PbTlCsF4 in I4mm, tetragonal; r²SCAN; energy separation between the two highest valence bands 1.83 eV
Ba(C2H2O4)(C2O4)·2H2O in C2/c; r2SCAN+rVV10; energy separation between the two highest valence bands 0.00 eV
SrCaSn2O6 in Pmn21; r²SCAN; energy separation between the two highest valence bands 0.00 eV
SrRbCl3 in Pnma, orthorhombic; r2SCAN+rVV10; energy separation between the two highest valence bands 0.00 eV
Cd2BiRb3O6 in C2/m, monoclinic; r²SCAN; energy separation between the two highest valence bands 0.00 eV
Bi4PaLaSr2 in P2/m, monoclinic; r2SCAN+rVV10; energy separation between the two highest valence bands 0.04 eV
BiRb2SbO4 in C2, monoclinic; r²SCAN; energy separation between the two highest valence bands 0.93 eV
PaNa3Ge2Te6 in C2/m, monoclinic; r2SCAN+rVV10; energy separation between the two highest valence bands 0.23 eV
Mg(NH3)2Br2 in Pnma; r2SCAN+rVV10; energy separation between the two highest valence bands 0.07 eV
NaKCsH3 in P21/m, monoclinic; r²SCAN; energy separation between the two highest valence bands 0.35 eV
Li2ZnPdF8 in Cmmm; r²SCAN; energy separation between the two highest valence bands 0.67 eV
Mg2SrRb3Cl9 in P-3m1, trigonal; r2SCAN+rVV10; energy separation between the two highest valence bands 0.00 eV
Tb2SrS4 in Pnma, orthorhombic; r²SCAN; energy separation between the two highest valence bands 0.03 eV
C28H24N2S2 in P-1, triclinic; r2SCAN+rVV10; energy separation between the two highest valence bands 0.30 eV
Fr2ZnFeC6N6 in Fm-3m, cubic; r²SCAN; energy separation between the two highest valence bands 0.00 eV
MoW3S8 in P-6m2, hexagonal; r2SCAN+rVV10; energy separation between the two highest valence bands 0.08 eV
Rb2TeCl4F2 in C2/m, monoclinic; r2SCAN+rVV10; energy separation between the two highest valence bands 1.05 eV
AcKPo2 in R-3m, rhombohedral; r2SCAN+rVV10; energy separation between the two highest valence bands 0.00 eV
CaSF in I4/mmm, tetragonal; r²SCAN; energy separation between the two highest valence bands 0.00 eV
C12H14N2O6S in C2/c, monoclinic; r2SCAN+rVV10; energy separation between the two highest valence bands 0.00 eV
C12H10Cl2N2Zn in P-1, triclinic; r2SCAN+rVV10; energy separation between the two highest valence bands 0.06 eV
Sn2Ac2O7 in Fd-3m, cubic; r²SCAN; energy separation between the two highest valence bands 0.00 eV
K3Sc(BO3)2 in P-3m1; r²SCAN; energy separation between the two highest valence bands 0.28 eV
AlGaLi2Te4 in I-4, tetragonal; r2SCAN+rVV10; energy separation between the two highest valence bands 0.12 eV
AcSeCl in Pnma, orthorhombic; r2SCAN+rVV10; energy separation between the two highest valence bands 0.09 eV
CuNbN2 in R-3m; r²SCAN; energy separation between the two highest valence bands 0.00 eV
Zn2Ca2As3 in C2/m, monoclinic; r²SCAN; energy separation between the two highest valence bands 0.33 eV
C8H7BrO2 in P21; r2SCAN+rVV10; energy separation between the two highest valence bands 0.00 eV
R-Nb2O5 in C2/m, monoclinic; r²SCAN; energy separation between the two highest valence bands 0.06 eV
Ag6Si2O7 in P21; r²SCAN; energy separation between the two highest valence bands 0.00 eV
β-NaFeO2-type GaLiSe2; r²SCAN; energy separation between the two highest valence bands 0.03 eV
AlGaZnSe4 in I-4, tetragonal; r²SCAN; energy separation between the two highest valence bands 0.00 eV